Al0.4375Ga0.5625As/Ge on Ge(110) | HSE06 with spin–orbit coupling (remark: this method failed a lab check: barrier for electrons) | CBO (Ge relative to Al<sub>0.4375</sub>Ga<sub>0.5625</sub>As): -0.332 eV
Ba<sub>2</sub>LuWO<sub>6</sub> (R-3m, no. 166) | r²SCAN+U | absolute value of the nuclear quadrupole coupling constant of oxygen: 1.12 MHz | highest nuclear quadrupole resonance frequency of oxygen: 0.305 MHz
Sr<sub>4</sub>BiPO (I4mm, no. 107) | r²SCAN+rVV10 shifted to the HSE06 gap | static index of refraction (electronic only): 2.68 | optical permittivity ε<sub>opt</sub>: 7.17 | 589 nm refractive index: 3.16 | birefringence in the long-wavelength limit: 0.067 | optical birefringence at 589 nm: 0.190 | photon energy hν at the 1 per micron onset of direct absorption: 1.72 eV
SrGa<sub>2</sub>O<sub>4</sub> (P2<sub>1</sub>/c, no. 14), Tb<sub>Sr</sub> center, Wyckoff position 4e at (0.2, 0.15, 0.2) | hybrid DFT (HSE06) (remark: further charges may be stable; 4f levels left out) | trap level E<sub>t</sub> − E<sub>v</sub> (+/0): 4.53 eV | trap depth E<sub>c</sub> − E<sub>t</sub> (+/0): 0.04 eV
Tl<sub>2</sub>Se<sub>3</sub> (C2/c, no. 15) | r²SCAN+rVV10 | bulk-to-shear modulus ratio: 3.46 | longitudinal sound velocity: 2.25 km/s | shear wave velocity: 1.03 km/s | average acoustic velocity: 1.16 km/s | Debye temperature θ<sub>D</sub>: 114 K | amorphous limit of the lattice thermal conductivity: 0.26 W/(m K)
V<sub>2</sub>RuC (P6<sub>3</sub>/mmc, no. 194) | linear response in r²SCAN | λ<sub>ep</sub> (r2SCAN): 0.69
Ta<sub>3</sub>Nb<sub>5</sub> (P4/mmm, no. 123) | PET-MAD-S 1.6 (machine-learned potential) | single-crystal elastic constant C44: 21.06 GPa | Poisson's ratio from the Hill-averaged bulk and shear moduli: 0.413 | polycrystalline P-wave velocity: 3.543 km/s | transverse wave speed c<sub>T</sub> in a polycrystalline solid: 1.364 km/s | θ<sub>D</sub> from elastic constants: 175.0 K
Pt<sub>5</sub>Ni<sub>2</sub>Si<sub>2</sub>Ge<sub>2</sub> (P3m1, no. 156) | DFT (PBEsol) | density of electronic states g(E) within roughly 0.4 eV on either side of the Fermi level: 0.399 states/eV per atom
P4/mbm Nb3Si2(100) on R-3c Ba3W2O9(11-23) | r²SCAN+rVV10 (remark: this method failed a lab check: work of separation) | work of separation per unit area: 1.85 J/m^2
Fm-3m Cs2PtCl6(110) on F-43m InAs(110) | r²SCAN+rVV10 with HSE06 band edges | VBO (Cs<sub>2</sub>PtCl<sub>6</sub> relative to InAs): -2.10 eV | CBO (Cs<sub>2</sub>PtCl<sub>6</sub> relative to InAs): 0.76 eV
BaGeOF<sub>4</sub> (Pbcm, no. 57), V<sub>O</sub> center | DD-RSH-CAM (remark: further charges may be stable) | trap level E<sub>t</sub> − E<sub>v</sub> (2+/0): 5.12 eV | trap depth E<sub>c</sub> − E<sub>t</sub> (2+/0): 4.18 eV | trap level E<sub>t</sub> − E<sub>v</sub> (0/2-): 6.92 eV | trap depth E<sub>c</sub> − E<sub>t</sub> (0/2-): 2.38 eV
Ir<sub>2</sub>P(111) (Fm-3m) on a Fe<sub>3</sub>Al<sub>2</sub>Si<sub>3</sub>(001) (P-1) substrate | r²SCAN+rVV10 | minimum interfacial distance: 2.21 Å | interface dipole barrier: 0.59 eV